Laboratory data

ZrS2 (hexagonal, P-3m1, 3 atoms per cell, single crystal) by measurement -> unit cell volume 67.74 Å³, or 22.58 Å³ per atom
MgIn2S4 (spinel, Fd-3m, Z = 8) by measurement -> unit cell volume 1221 Å³, or 21.80 Å³ per atom